DFT results

Formula, Symmetry, Theory, Result
Co6Fe3Ge3O16, #1, r²SCAN, total magnetic moment per atom 0.00 μ_B/atom
Sr3MnN3H, P21/m, r²SCAN, E_f -0.90 eV per atom